First-principles data

Q: What does HSE06 on a learned potential's paths give for Ag migration by the interstitial mechanism in AgHgSI [Pmma] (charge: 1, path: the easiest)?
A: The migration barrier is 0.09 eV.

Task: estimate the r2SCAN meta-GGA result for Zr migration by the interstitial mechanism in La2O3 [P-3m1] (hexagonal, charge +4).
Answer: migration barrier (within the (0 0 1) plane) 1.30 eV and upper bound on the migration barrier (in all three dimensions) 2.55 eV